At the r2SCAN level, Mg4RuIrGe2 (space group No. 187) shows a plasma energy of 5.1 eV, a root mean square Fermi speed of 0.56 ×10⁶ m/s, a coupling weighted logarithmic mean phonon energy of 13 meV, a coupling weighted root mean square phonon energy of 18 meV, a lambda times mean square phonon energy of 180 meV² and a phonon energy below which half of lambda lies of 11 meV.
According to r2SCAN, NbRh3Ga2 (space group P4/mmm) has a plasma energy of 5.3 eV, a root mean square Fermi speed of 0.69 ×10⁶ m/s, a states of both spins at Fermi level of 0.32 per eV per atom, an electron phonon coupling lambda of 0.35, a transport electron phonon coupling of 0.36 and a phonon energy below which half of the transport coupling lies of 15 meV.
At the r2SCAN level, ordered ScSe0.75S0.25 (space group No. 65) shows a plasma energy of 3.6 eV, a root mean square Fermi speed of 0.44 ×10⁶ m/s, a coupling weighted logarithmic mean phonon energy of 15 meV, a coupling weighted root mean square phonon energy of 18 meV, a lambda times mean square phonon energy of 190 meV² and a phonon energy below which half of lambda lies of 16 meV.
According to PBEsol with spin–orbit coupling, HfAu3 (space group No. 59) has a plasma energy of 4.4 eV, a root mean square Fermi speed of 0.58 ×10⁶ m/s, a coupling weighted logarithmic mean phonon energy of 9.3 meV, a coupling weighted root mean square phonon energy of 11 meV, a lambda times mean square phonon energy of 43 meV² and a phonon energy below which half of lambda lies of 9.4 meV.